First-principles data

formula & symmetry & theory & result \\
\hline
PtTa & Pmma, orthorhombic & PET-OMAD-S (machine-learned potential) & conventional cell volume (Z = 2) 63.69 Å³ \\
B4 Ti1 U1 & P6/mmm & DFT (r2SCAN) & conventional cell volume (Z = 1) 58.80 Å³ \\
NbS2Br2 & C2/m & optB86b-vdW & conventional cell volume 484.2 Å³; number of atoms in the cell 20; volume per atom 24.21 Å³ \\
tetragonal silicon disulfide & - & PET-OMat-S+D3(BJ) (machine-learned potential) & conventional cell volume 256.0 Å³; number of atoms in the cell 12 \\
Au$_2$SrBa$_2$ & P4/mbm, tetragonal & DFT (r2SCAN) & conventional cell volume 359.8 Å³; number of atoms in the cell 10; volume per atom 35.98 Å³ \\
AlSr$_2$O$_4$ & I4/mmm, tetragonal & hybrid DFT (HSE06) & conventional cell volume (Z = 2) 180.0 Å³ \\
Nb$_3$HfP$_4$ & Pm$\bar{3}$m, cubic & r²SCAN+rVV10+SOC & conventional cell volume 132.3 Å³; number of formula units Z 1; volume per atom 16.53 Å³ \\
NbTa$_2$Se$_4$S$_2$ & P3m1, trigonal & r²SCAN+rVV10 & conventional cell volume 198.6 Å³; number of formula units Z 1 \\
La$_2$NaSbO$_6$ & P2$_1$/c, monoclinic & r²SCAN+U & conventional cell volume 277.2 Å³; number of formula units Z 2 \\
SrLaYAg & P4mm & PET-OMat-S (machine-learned potential) & conventional cell volume 134.6 Å³; number of formula units Z 1; volume per atom 33.65 Å³ \\
NbRb$_2$I$_6$ & Fm$\bar{3}$m, cubic & WC & conventional cell volume (36 atoms) 1442 Å³ \\
VTiSi$_2$ & Immm, orthorhombic & DFT (PBEsol) & conventional cell volume (Z = 2) 107.3 Å³ \\
Pt$_4$CoFe & P2$_1$/m, monoclinic & DFT (PBEsol) & conventional cell volume 166.9 Å³; number of atoms in the cell 12 \\
BiInNi$_2$ & Pmn2$_1$, orthorhombic & DFT (PBE) & conventional cell volume 142.9 Å³; number of formula units Z 2 \\
CeHSe & I41md & DFT (r2SCAN) & conventional cell volume (Z = 4) 230.2 Å³; volume per atom 19.18 Å³ \\
In$_2$Cu$_5$Sr & Immm, orthorhombic & DFT (r2SCAN) & conventional cell volume (Z = 2) 294.6 Å³ \\